Simulation summary

| Formula | Symmetry | Case | Functional | Remark | Result |
|---|---|---|---|---|---|
| W<sub>2</sub>Fe<sub>2</sub>Ca<sub>3</sub>O<sub>12</sub> | R3m | - | r²SCAN+U | - | Fe 3d electron count per atom (filled states) 5.6; normalized first moment of the occupied Fe 3d projected density of states about the VBM -5.60 eV; W 5d electron count per atom (filled states) 3.0; normalized first moment of the occupied W 5d projected density of states about the VBM -4.70 eV; O 2p electron count per atom (filled states) 5.1; normalized first moment of the occupied O 2p projected density of states about the VBM -2.68 eV |
| BiY<sub>6</sub>P<sub>2</sub>Te<sub>3</sub> | C2/m | - | r²SCAN+rVV10 | - | unscreened free-carrier plasma energy ħω_p 2.50 eV; smallest principal Drude plasma energy ħω_p 2.01 eV; lowest plasmon excitation energy 15.94 eV; solar absorptance α<sub>s</sub> (opaque) 62 %; luminous transmittance T<sub>lum</sub> for a 10 nm thin film 52 %; width of the energy range where the principal components of Re ε differ in sign 0.14 eV |
| VHf<sub>3</sub>P<sub>4</sub> | P3m1 | - | DFT-r2SCAN | - | density of states at the Fermi level with spin-orbit coupling 0.26 per eV per atom; cohesive energy E<sub>c</sub> including the spin-orbit interaction 5.80 eV atom⁻¹ |
| Ti2ZrMoC4 | Pmmm | - | HISS | - | calculated E<sub>g</sub> 0.00 eV |
| amorphous GeSbSe (atomic ratio Ge:Sb:Se = 29:38:33) | - | - | r²SCAN+rVV10 | a learned potential made the glass | density ρ 5.329 g/cm³; modulus of elasticity 29.734 GPa; ⟨CN⟩ 3.037; bond length averaged over all bonds 2.633 Å; E<sub>form</sub> -0.018 eV atom⁻¹ |
| sodium hexafluorozirconate | P2<sub>1</sub>/c | - | DFT-r2SCAN | - | elastic tensor component C<sub>11</sub> 85.6 GPa; elastic tensor component C<sub>12</sub> 32.2 GPa; elastic tensor component C<sub>13</sub> 27.0 GPa; elastic tensor component C<sub>22</sub> 72.0 GPa; elastic tensor component C<sub>23</sub> 27.4 GPa; elastic tensor component C<sub>33</sub> 93.1 GPa |
| GaInZnTe<sub>2</sub>S<sub>2</sub> | P1 | - | DFT-r2SCAN | without LO-TO splitting | ω<sub>max</sub>(Γ) 321 cm^-1 |
| ZrTiRh2 | Cmcm | - | DFT-r2SCAN | - | average imaginary part of the interband relative permittivity (800–2500 nm) 35 |
| Te2Se | P21/c | temperature: 300, bands: hse06, carriers: holes, doping: 19 | strained cells' levels (r²SCAN, without spin-orbit coupling) | - | valence-band deformation potential 1.8 eV |
| 2H-tungsten ditelluride | - | carriers: holes | HSE06 with spin-orbit coupling where it matters, averaged at 300 K, over all directions | - | direction-averaged hole mass from HSE06 0.45 m_e |
| ReO3-type tungsten trioxide | - | conduction-band electrons | HSE06 + SOC | - | thermopower at 900 K for a doping level of 1e+18 cm⁻³ -647 μV/K; thermopower at 900 K for a doping level of 1e+19 cm⁻³ -451 μV/K; thermopower at 900 K for a doping level of 1e+20 cm⁻³ -267 μV/K; thermopower at 900 K for a doping level of 1e+21 cm⁻³ -106 μV/K |
| CaNi<sub>2</sub>O<sub>5</sub> | Pmmn | - | r²SCAN+U | - | calcium phonon band centre 208 cm^-1; nickel phonon band centre 288 cm^-1; oxygen phonon band centre 439 cm^-1 |